When BiPa3S8 (R-3m) is calculated with HSE06 hybrid DFT, the calculated band gap is 0.73 eV.